DFT results

According to DFT-PBE, the (11-20) facet of trigonal ordered SnSi1.5Ge0.5C2 (space group P3m1) (6.9 Å film) has a mean NN distance of 1.985 Å, a separation of the film's two opposite outermost atomic planes of 6.764 Å and a shortest interatomic distance of 1.778 Å.
According to r2SCAN+U, monoclinic Li2CrVO4 (space group C2/m) has a formation enthalpy of -2.44 eV/atom.
At the Boltzmann equation in PET-MAD (on a structure that the potential relaxed and DFT didn't) level, trigonal Bi2Si2Se3Br2 (space group P-3m1) (temperature: 300) shows an average lattice thermal conductivity at 300 K from the Boltzmann transport equation with a machine-learned potential of 3.40 W/m·K, a κL along the highest-κL direction (BTE, MLIP, 300 K) of 5.00 W/m·K, a MLIP-BTE average κ_lat at 300 K with no isotope scattering of 3.50 W/m·K, an average phonon linewidth as a percentage of frequency at 300 K from a BTE calculation with a machine learning potential (MLP) of 3.7 % and a MFP below which phonons contribute 50% of κ_lat at 300 K (ML potential, BTE) of 17.1 nm.
At the DFT-PBE level, monoclinic LaSeI (space group P21/c) shows a ρ_calc of 5.38 g/cm3, a formation energy with respect to competing phases of -3 meV atom⁻¹ and an energy of cohesion of 4.55 eV/atom.
According to PBE+D3(BJ), AuIn2 (space group Fm-3m) has a N(E) within ~0.2 eV of EF of 0.347 states/eV per atom and an avg. Fermi velocity vF of 11.48 10⁵ m/s.
According to PET-OMAD-S (machine-learned potential), trigonal ZrSiC2 (space group P3m1) has a minimum optical phonon frequency ω_min at the Γ point (imaginary modes negative) of 152.9 cm-1.
At the DFT-HSE06 level, tetragonal NaBC2O6 (space group P-4m2) shows a calculated smallest direct band-gap energy Eg,dir of 6.74 eV, a ρ_calc of 2.27 g/cm3 and a formation energy with respect to competing phases of 105 meV atom⁻¹.
At the DFT-PBEsol level, BeZnSeTe (space group P3m1) (-1% biaxial strain in the (0001) plane) shows an elastic constant C33 of 143.8 GPa, an elastic constant C44 of 27.12 GPa, a strain-induced change in total energy of 2.455 meV atom⁻¹, a mean in-plane stress σ∥ (positive = tensile) of -1.480 GPa, a Poisson's ratio (Hill) of 0.282 and a polycrystalline longitudinal elastic wave velocity vl of 4.601 km/s.
At the DFT-r2SCAN level, orthorhombic Hf2GeO6 (space group Imm2) shows a calculated energy band gap of 2.93 eV.
According to DFT (LDA), Co2ZrSi2 (space group I4/mmm) (at 20 GPa) has a N(E) within ~0.2 eV of EF of 0.426 states/eV per atom.
At the r2SCAN with the coupling to phonons level, trigonal Pd2AgH2 (space group P3m1) shows a linear specific heat coefficient at the r2SCAN level of 4.14 mJ/(mol K²).
At the r2SCAN+rVV10 level, tetragonal Cs2MgI2Cl2 (space group I4/mmm) shows a cell volume per atom of 36.1 A^3/atom.
At the DFT-PBEsol level, tetragonal Mn2GeO4 (space group I-42d) shows a ρ_calc of 4.58 g/cm3. As measured, Mn2GeO4 (δ, Sr2PbO4 type, Pbam) has a density of 5.68 g/cm³ (X-ray density).
At the DFT-r2SCAN level, orthorhombic LiOsB (space group Fdd2) (no spin) shows a ρ_calc of 9.56 g/cm3, an energy of cohesion of 5.49 eV/atom and an electronic density of states at the Fermi level N(EF) of 0.19 per eV per atom.
At the r2SCAN+rVV10 level, Tl2HgZnS4 (space group P3m1) shows a hole effective mass in the heaviest direction of 1.05 mₑ, a separation ΔE between the top valence band and the next lower band at the hole band edge of 0.53 eV, a closest approach in energy of the next band to the lowest conduction band in the vicinity of the CBM of 1.51 eV, a minimum splitting between the top two valence bands near the VBM of 0.32 eV, an averaged effective mass of the heavier carrier type (electron or hole) of 0.69 mₑ and an e–h directional contrast of 1.3.
According to DFT-r2SCAN, monoclinic KCuAu2S2 (space group C2/c) has a total magnetic moment per atom of 0.00 μB/atom.
According to LAK, tetragonal ordered Mg0.5Cd0.5Te (space group P-4m2) has a conduction-band effective mass of 0.16 mₑ.
According to PET-OMat-S (machine-learned potential), tetragonal LiBSiO4 (space group I-4) (at 15 GPa) has a mean κ_lat (T = 300 K) of 37.85 W/m·K, a phonon thermal conductivity perpendicular to the c-axis at 300 K of 37.61 W/m·K, a κph ∥ c at 300 K of 38.34 W/m·K and an isotropic average of the lattice thermal conductivity tensor at 300 K in the absence of isotopic disorder of 38.60 W/m·K.
According to DFT-r2SCAN, SiSn (space group R-3m) has a N(E) within ~0.2 eV of EF of 0.168 states/eV per atom and an avg. Fermi velocity vF of 4.507 10⁵ m/s.
At the PBE+D3(BJ) level, a sheet of HfZrS2Te2 (space group Pm) (1 layer) shows a cleavage energy Ecl of 0.44 J/m^2.
At the DFT-r2SCAN level, tetragonal TiNbAl2 (space group I-4m2) shows a minimum optical phonon frequency ω_min at the Γ point (imaginary modes negative) of 178.5 cm-1.
According to r2SCAN+U, orthorhombic VO (space group Amm2) has a ρ_calc of 5.55 g/cm3 and a formation energy with respect to competing phases of 25 meV atom⁻¹. In experiments on VO (Fm-3m), the density is 5.92 g/cm³ (crystal contains vacancies, below X-ray density, mass and volume).
According to r2SCAN+rVV10, Fe3Br2Cl4 (space group P31m) has a total magnetic moment per atom of 0.00 μB/atom.
According to DFT-PBE, L12 TiPt3 (remark: without LO-TO splitting) has a maximum zone-center phonon frequency (no LO-TO splitting) of 165 cm-1.